Computed values

Formula & Space group & Functional & Result \\
\hline
PaCoNi$_{2}$Be$_{2}$ & Cmmm & r2SCAN meta-GGA & density 9.84 g/cm³; cohesive energy 5.01 eV/atom; states at Fermi level 0.571 per eV per atom \\
ZnFe(O$_{2}$)F$_{5}$ & Imma & r2SCAN+U & elastic constant (C44) 13.7 GPa; elastic constant (C55) 15.7 GPa; elastic constant (C66) 42.3 GPa \\